First-principles data

At the r2SCAN, with independent particles level, Bi$_6$CaS$_4$ (P-3m1) (gap: HSE06, wavelength: 365, period: 100, width: 30, height: 150) shows a real part of the film's complex refractive index at 365 nm of 3.70 and a k$_{film}$(365 nm) of 2.55.